| Formula | Symmetry | Case | Method | Remark | Result |
|---|---|---|---|---|---|
| Mn4 Sc1 W1 | No. 216 | - | r²SCAN | - | formation energy 0.08 eV per atom |
| Cl6 Mg1 Sn2 | No. 12 | - | r²SCAN | - | mean electron effective mass 0.63 electron masses |
| Cu1 Fe2 Ge2(001) surface | No. 51 | - | r²SCAN | - | surface energy 1.62 J/m² |
| anti-CdCl2-type Cs₂O | - | Ca-for-Cs substitution | r²SCAN+rVV10 with HSE06 band edges | - | unpaired electrons (charge +1) 0.00; unpaired electrons (charge 0) 1 |
| Be4 Co1 Ni3 | No. 139 | - | r²SCAN | - | shear modulus 140 GPa; Young's modulus 341 GPa |
| Ti6SnSb | Pm-3 | - | r²SCAN | - | interband ε2 (3 eV) 13; interband ε2 (5 eV) 7.0 |
| As1 B6 | No. 166 | 300 K | r²SCAN | - | cubic forces at classical thermal displacements percent of harmonic 12; four phonon percent of heat carrying phonons scattering 1; tunnelling percent of conductivity 0.00 |
| C1 Li1 N3 Ti3 | No. 221 | - | r²SCAN | - | volume 9.3 Å³ per atom |
| Al1 Ga1 Sb2 | No. 122 | - | r²SCAN+SOC | The undoped crystal's own electrons and holes change the coefficient by 10 μV/K or more up to 10¹⁸ per cm³ at 900 K, and the second set's often at heavier doping and lower temperature too. Those values hang on the gap, and on giving electrons and holes the same relaxation time. r2SCAN usually makes a gap too narrow. HSE06 gives these bands a gap of 1.23 eV | undoped conductivity over relaxation time (a, 600 K) 0.0011 ×10¹⁸ per Ω m s; undoped conductivity over relaxation time (a, 900 K) 0.041 ×10¹⁸ per Ω m s; undoped conductivity over relaxation time (c, 600 K) 0.00099 ×10¹⁸ per Ω m s; undoped conductivity over relaxation time (c, 900 K) 0.038 ×10¹⁸ per Ω m s |
| WNBr3 | P-1 | - | r²SCAN+rVV10 shifted to the HSE06 gap | - | refractive index at long wavelengths 2.47; electronic permittivity 6.09; refractive index at 589 nm 3.04; birefringence at long wavelengths 0.184; birefringence at 589 nm 0.362; onset of direct absorption at 1 per μm 2.25 eV |
| Al4 Cu1 | No. 87 | - | r²SCAN | - | volume 15.0 Å³ per atom |
| Eu1 Ge2 O7 Sc1 | No. 5 | - | r²SCAN | - | field gradient Vzz (Sc) -3.31 ×10²¹ V/m²; field gradient's asymmetry (Sc) 0.45; quadrupole coupling size (Sc) 17.6 MHz; highest NQR line (Sc) 3.70 MHz; field gradient Vzz (Ge) 6.44 ×10²¹ V/m²; field gradient's asymmetry (Ge) 0.36 |
| C₁₂H₁₂CoN₂O₆V₂ | No. 2 | - | r²SCAN+rVV10 | - | largest spin moment within a sphere 2.45 μB |
| Pt3Cd2In2 | R-3m | spin-orbit: if heavy | the bands' velocities (r²SCAN, with PBEsol's spin-orbit correction) | - | plasma energy in r2SCAN 5.14 eV |
| GdBiO2Br2 | P4mm | - | r²SCAN+rVV10 | - | energy above hull 3 meV/atom; cohesive energy 4.83 eV/atom; density 7.57 g/cm³; formation energy with spin-orbit coupling -2.171 eV/atom |
| Mo3 Se8 W1 | No. 187 | 300 K | r²SCAN+rVV10 | - | cubic forces at classical thermal displacements percent of harmonic 12; four phonon percent of heat carrying phonons scattering 2; tunnelling percent of conductivity 0.00 |